First-principles data

formula & symmetry & case & theory & remark & result \\
\hline
CdZnO2 & Pmn21 & electrons & r2SCAN with spin–orbit coupling & The undoped crystal's own electrons and holes change the coefficient by 10 μV/K or more up to 10¹⁸ per cm³ at 600 K and up to 10¹⁹ at 900 K, and the second set's often at heavier doping and lower temperature too. Those values hang on the gap, and on giving electrons and holes the same relaxation time. r2SCAN usually makes a gap too narrow. HSE06 gives these bands a gap of 1.47 eV & thermoelectric power at 900 K and a carrier density of 1e+18 cm⁻³ -167 μV K⁻¹; thermoelectric power at 900 K and a carrier density of 1e+19 cm⁻³ -165 μV K⁻¹; thermoelectric power at 900 K and a carrier density of 1e+20 cm⁻³ -77 μV K⁻¹ \\
Sr2PdSb & P21/m & - & r2SCAN+rVV10 & - & E$_{hull}$ 137 meV/atom; cohesive energy 3.68 eV/atom; ρ$_{calc}$ 5.43 g/cm3; SOC-corrected formation energy -0.891 eV/atom \\
Th$_4$Si$_2$AsSe & No. 139 & - & r2SCAN+rVV10 & - & volume per atom 27.0 A^3/atom \\
C$_6$H$_6$Br$_2$O$_3$ & No. 15 & - & r2SCAN+rVV10 & - & n-type DOS effective mass 4.6 m₀; 300 K effective density of conduction-band states N$_C$ 2.5e+20 cm^-3; spacing of the two lowest CBs 0.00 eV; m$_h$ 2.9 m₀; density of states effective mass of holes 5.8 m₀; valence-band effective DOS at room temperature 3.5e+20 cm^-3 \\